According to HSE06, Fr6Te2S (Pnma, no. 62) has a calculated energy band gap of 2.2 eV.
According to r2SCAN, Ni6AlB2 (nickel aluminum boride) (Immm, no. 71) has a CIE L* of 82, an a* of -2, a b* value of 6 and a C* value in CIELAB color space of 6.